| compound | symmetry | case | functional | remark | result |
|---|---|---|---|---|---|
| Ba₂Sc₂(B₂O₅)(BO₃)₂ | #15 | substitutional nitrogen on the oxygen site, at (0, 0.58, 0.25) on a 4e lattice site | r2SCAN with HSE06 band edges | - | transition level ε(0/1+) measured down from the CBM 4.77 eV; transition level ε(1-/0) measured from the VBM 2.12 eV; transition level ε(1-/0) measured down from the CBM 3.20 eV |
| Li₃BN₂ | #14 | interstitial boron | r2SCAN with HSE06 band edges | further charges may be stable | transition level ε(1+/3+) measured down from the CBM 2.47 eV; transition level ε(0/1+) measured down from the CBM 1.44 eV; transition level ε(1-/0) measured down from the CBM 1.42 eV; transition level ε(2-/1-) measured down from the CBM 0.44 eV; transition level ε(3-/2-) measured down from the CBM 0.04 eV |